At the SevenNet-l3i5 (machine-learned potential) level, Ir3Si4 (space group C2/m, no. 12) shows a unit cell volume of 217.6 Å³ and a number of atoms in the cell of 14.

According to r2SCAN meta-GGA, CaMgSr2 (space group I4/mmm, no. 139) has a unit cell volume of 697.3 Å³ and a number of formula units Z of 4.